DFT results

Q: What does rev-vdW-DF2 give for MoVSe4 [P-6m2]?
A: The total magnetic moment is 0.83 μB/formula unit.

Task: estimate the r2SCAN+rVV10 result for La2CuMnO6 [P-1].
Answer: total magnetic moment 0.00 μB/formula unit

Q: What does PBE give for Mg4LaFe [P-62m] (remark: another spin order may be lower)?
A: The total magnetic moment is 2.42 μB/formula unit.

Q: What does r2SCAN+U+rVV10 give for BiCu2Br6 [P-1]?
A: The total magnetic moment is 0.00 μB/formula unit.

Q: What does r2SCAN+rVV10 give for Cs3ScICl5 [P2_1/m]?
A: The total magnetic moment is 0.00 μB/formula unit.

Task: estimate the r2SCAN result for PdPt [Pmmn].
Answer: total magnetic moment 0.9 μB/formula unit

Q: What does r2SCAN+rVV10 give for Ac2O2Se [I4/mmm]?
A: The total magnetic moment is 0.00 μB/formula unit.

Task: estimate the r2SCAN+rVV10 result for CuHg2Te3 [Imm2].
Answer: total magnetic moment 0.00 μB/formula unit